Nb3Te4 (P63/m)
functional: r2SCAN
remark: without LO-TO splitting
maximum zone-center phonon frequency (no LO-TO splitting): 245 cm^-1